First-principles data

| Compound | Symmetry | System | Functional | Remark | Result | expt. |
|---|---|---|---|---|---|---|
| cesium rhenium fluoride (CsReF6) | R-3 | - | HSE06 | - | calculated smallest valence-to-conduction band separation at the same k-point 2.01 eV | - |
| rhodium bromide (RhBr3) | C2/m | at 4 GPa | LDA | - | lowest optical-branch frequency at the BZ center (negative for an imaginary mode) 76.40 cm⁻¹ | - |
| cesium cadmium vanadium chloride (CsCdVCl6) | C2 | - | r2SCAN+U+rVV10 | - | atomic volume 31.5 Å³/atom | - |
| ordered Mg0.25Zn0.75S | Pm | - | r2SCAN | signs depend on the cell's orientation | Pockels tensor component r31 -0.64 pm/V; Pockels tensor component r53 -0.59 pm/V; Pockels tensor component r13 0.03 pm/V; Pockels tensor component r51 0.01 pm/V | - |
| cesium copper iodide (Cs3Cu2I) | P4/mmm | - | HSE06 | doubtful: the gap is so narrow that the bands may be crossed or inverted | calculated direct band gap 1.099 eV | - |
| ordered ZnTe0.5S0.5 | P-4m2 | - | r2SCAN | - | conduction-band Fröhlich electron–phonon coupling constant 0.407; polaronic binding energy of a conduction electron 14 meV; electron polaron effective mass 0.18 m_e; hole–LO-phonon Fröhlich coupling αh 0.705; polaron binding energy for holes 24 meV; polaron effective mass mp* (holes) 0.50 m_e | - |
| AsCdFO2 | P21/m | - | HSE06 | - | calculated smallest valence-to-conduction band separation at the same k-point 3.49 eV; calculated SOC-corrected band gap 3.43 eV | - |
| cadmium cobalt platinum nitride (Cd2CoPtN) | P4/mmm | - | revTPSS | - | DOS within ~0.2 eV of EF 0.433 states/eV per atom | - |
| largely disordered LuRu–ZrO2 interface, with 2 O/nm² at the interface | - | - | r2SCAN | a learned potential made the glass | work function of the separated electrode 3.505 eV; work of adhesion Wad for rigid separation 5.349 J m-2 | - |
| AgS2TaO7 | Cmcm | -1.6% biaxial strain in the (100) plane | rev-vdW-DF2 | doubtful | me* 2.07 m_e | - |
| SmRh(110) [Pm-3m]/GaN(10-10) [P63mc] interface | - | - | r2SCAN+rVV10 | this method failed a lab check: work of separation | work of separation per unit area 2.17 J m-2 | - |
| In2S3 | R-3 | at 300 K | r2SCAN | - | frequency below which phonons contribute 50% of κL 34 cm⁻¹; frequency below which phonons contribute 90% of κL 96 cm⁻¹ | - |
| NbO6SbTi | Cc | - | r2SCAN | - | r2SCAN-calculated ε_inf 5.81 | - |
| Cl2CsI | R-3m | - | r2SCAN+rVV10 shifted to the HSE06 gap | - | RI at 589 nm (polarization ⊥ c) 1.50; index of refraction for c-polarized light (589 nm) 2.05 | - |
| YIrW3Se12 | R3 | - | HSE06+D3 | - | total magnetic moment per atom 0.00 μB/atom | - |
| Pb3HgI6Br2 | C2/m | - | r2SCAN+rVV10 | - | occupation n_6s per Pb atom 2.0; centre of gravity of the occupied Pb 6s states with respect to the top of the valence band -6.88 eV; occupation n_6p per Pb atom 1.5; occupation n_5d per Hg atom 10; centre of gravity of the occupied Hg 5d states with respect to the top of the valence band -6.09 eV; occupation n_5p per I atom 5.3 | - |
| marcasite-type RuSb2 | - | electrons | HSE06 + spin-orbit coupling | - | maximum PF/τ at room temperature 7.9 ×10¹⁰ W/(m K² s); maximum PF/τ at 600 K 23 ×10¹⁰ W/(m K² s); maximum PF/τ at 900 K 42 ×10¹⁰ W/(m K² s) | - |
| sodium lithium zinc telluride (NaLiZnTe2) | P3m1 | - | r2SCAN | - | ion-clamped dielectric constant 6.02; frequency of the softest optical mode at the Brillouin-zone center 54 cm⁻¹; ω_max(Γ) with LO–TO splitting 357 cm⁻¹; average frequency of the IR-active modes 121 cm⁻¹ | - |
| Mo-Nb-Al compound MoNbAl2 | P4/mmm | - | HSE06 | - | DOS within ~0.2 eV of EF 0.496 states/eV per atom; average band velocity magnitude at EF 6.244 10⁵ m/s | - |
| potassium sulfide (KS3) | C2 | - | PBEsol | - | calculated direct band gap 1.685 eV | - |
| vanadium oxide (V2O5) | P21/c | - | r2SCAN+rVV10 | - | bulk modulus B0 22 GPa | V2O5 (Pmmn): bulk modulus 50 GPa |
| erbium cobalt boride (ErCo12B6) | R-3m | - | r2SCAN | - | C11 363 GPa; C12 163 GPa; C13 128 GPa; C33 394 GPa; C44 131 GPa; C14 -23.9 GPa | - |
| Fe3Ni2Rh2 | C2/m | - | r2SCAN | - | ρλ product along the least favorable axis 15.8 ×10⁻¹⁶ Ω m²; current spin polarization 49 % | - |
| CaMnO6Te | P312 | - | r2SCAN+U | - | G-modulus 61.0 GPa; E-modulus 156 GPa; lateral contraction ratio ν 0.28; density 4.74 g cm⁻³; incompressibility K 106 GPa; universal anisotropic index 0.85 | - |
| molybdenum carbide (Mo2C) | I4/mcm | - | r2SCAN | - | density 9.594 g cm⁻³; average nearest-neighbor distance ⟨dNN⟩ 2.318 Å; a 5.252 Å; c-axis lattice parameter 5.118 Å; average nearest-neighbor distance around Mo (CN = 4) 2.318 Å | Mo2C (hexagonal, P63/mmc): density 9.12 g/cm³ |
| rubidium tungsten chloride (RbWCl6) | R-3m | (11-20) face, 14.2 Å film | MS-PBEl | - | DOS within ~0.2 eV of EF 1.484 states/eV per atom | - |
| half-Heusler PdSbY | - | holes | r2SCAN + spin-orbit coupling | The undoped crystal's own electrons and holes change the coefficient by 10 μV/K or more up to 10¹⁸ per cm³ at 300 K, up to 10¹⁹ at 600 K and up to 10²⁰ at 900 K, and the second set's often at heavier doping and lower temperature too. Those values hang on the gap, and on giving electrons and holes the same relaxation time. HSE06 gives these bands a gap of 0.34 eV | peak relaxation-time-normalized power factor at 600 K with S at least 100 μV K⁻¹ in absolute value 14 ×10¹⁰ W/(m K² s); peak relaxation-time-normalized power factor at 900 K with S at least 100 μV K⁻¹ in absolute value 29 ×10¹⁰ W/(m K² s) | - |
| Nb-W-Ir compound NbWIr2 | Pmmm | - | r2SCAN | - | E_f -0.44 eV atom⁻¹ | - |
| CuAu(101) on K-ended KMgF3(001) (cubic perovskite structure) | - | - | r2SCAN+rVV10 | this method failed a lab check: a work of adhesion's change between two substrates | interface separation energy 0.33 J m-2; work of adhesion (limited to the metal's work of cohesion) 0.33 J m-2; equilibrium contact angle 140 deg | - |
| Cu-Au compound Cu9Au5 | R-3m | - | r2SCAN | - | E_f 0.06 eV atom⁻¹ | - |
| potassium silver bismuth chloride (KAgBiCl5) | C2/c | - | r2SCAN+rVV10 shifted to the HSE06 gap | - | direct absorption edge (α = 1 μm⁻¹) 4.02 eV; calculated absorption threshold measured from the band-gap energy 0.13 eV; direct absorption edge (α = 10 μm⁻¹) 4.37 eV; direct-transition absorption coefficient α(589 nm) 0.00 per μm; maximum theoretical PV efficiency for a 0.5-micrometer-thick absorber (direct absorption only) 0.0 % | - |
| V-Mo-In compound V2MoIn | P4/mmm | - | r2SCAN | - | 3d-projected local density of states at the Fermi level per eV per vanadium atom 0.55; 4d-projected local density of states at the Fermi level per eV per molybdenum atom 0.18; 5s-projected local density of states at the Fermi level per eV per indium atom 0.004; 5p-projected local density of states at the Fermi level per eV per indium atom 0.031 | - |